First-principles data

Calculations on C on O's site in amorphous InGaZnO4 (mean over sites) with HSE06 (remark: this method missed its lab check; a learned potential made the glass) yield a vertical level above valence band (charge -2 to -1) of 1.35 eV and a vertical level below conduction band (charge -2 to -1) of 1.34 eV.

With r2SCAN+rVV10 with HSE06 band edges, we obtain for Si(Se) in Ca2SiSe4 (No. 62) (8d site (0.17, 0.54, 0.26), growth conditions most favorable to the defect) (remark: further charges may be stable) a formation energy with Fermi level in mid gap of 3.55 eV.

With r2SCAN with HSE06 band edges, we obtain for ScSi/AlAs(001) (remark: this method failed a lab check: a barrier's change between two contacts on one III–V crystal; this method failed a lab check: a barrier's change between two nitrides or other such compounds on Si or Ge) an electron barrier of 0.683 eV and a hole barrier of 1.31 eV.

With r²SCAN, we obtain for MgCu3 (No. 139) a field gradient Vzz (Mg) of 0.18 ×10²¹ V/m², a field gradient's asymmetry (Mg) of 0.00, a quadrupole coupling size (Mg) of 0.860 MHz and a highest NQR line (Mg) of 0.258 MHz.

Calculations on Ni15O16 (No. 2) (double counting: following, bands: r2scan, kelvin: 600) with r2SCAN+DMFT at 600 K, paramagnetic, with an assumed rate for phonons yield a resistivity at 600 K by DMFT of 449 μΩ cm and a Seebeck coefficient at 600 K by DMFT of 72 μV/K.

Calculations on CuGa7 (No. 225) with r²SCAN yield a lowest optical phonon at the zone centre (negative if imaginary) of -26.01 cm⁻¹.

With AM05, we obtain for Ba2SrPbS4 (P2/m) (remark: doubtful: it includes the strain energy of another functional's geometry) an energy of formation of -1.67 eV per atom.

With r2SCAN+rVV10 shifted to the HSE06 gap, we obtain for Dy(H2PO2)3 (C2/m) a refractive index at 589 nm (at 9° from a) of 1.60, a refractive index at 589 nm (nearly perpendicular to the ab plane) of 1.63 and a refractive index at 589 nm (along b) of 1.63.